Na2PtCl6 (P2_1/c, No. 14) was studied in r²SCAN, where its cohesive energy with spin-orbit coupling equals 2.99 eV/atom.